Calculated properties

HSE06, on the structure from r2SCAN, of the electrons alone, at long wavelengths run on RbLiMg5Zn2Te8 [#5] finished: HSE06 refractive index = 2.012, Δn (HSE06) = 0.340
HSE06, on the structure from r2SCAN+U, of the electrons alone, at long wavelengths run on MnPtO4 [#13] finished: HSE06 refractive index = 2.924, Δn (HSE06) = 0.173